Ge3 La1 Ru1 (#107) by r²SCAN -> resistivity at 300 K (a) 34 μΩ cm, resistivity at 300 K (c) 20 μΩ cm
Co1 Rh2 Sb1 (#139), (100) surface, 7.9 Å thick film by HSE06 -> work function 4.49 eV
hexagonal GaN by HISS -> theoretical band gap 4.05 eV; vs experimental value: band gap = 3.39 eV (bulk)
Cu3 Mg2 Ni1 (#166) by GGA-PBEsol -> volume 13.6 Å³/atom
Ca3 Ni2 Si7 (#65) by r²SCAN -> interband ε2 (3 eV) 15, interband ε2 (5 eV) 7.8
Co1 Li2 O8 W2 (#2), 600 K by r2SCAN+U -> median free path (heat carriers) 11 nm, median speed (heat carriers) 2.8 km/s, median lifetime (heat carriers) 3.6 ps
Cmcm HfSi2(001) on F-43m ScPdSb(110) by r2SCAN+rVV10 (remark: this method failed a lab check: work of separation) -> work of separation 2.08 J/m²
Cu1 O2 Sn1 (#194) by r²SCAN -> lowest optical phonon at the zone centre (negative if imaginary) 20.08 cm⁻¹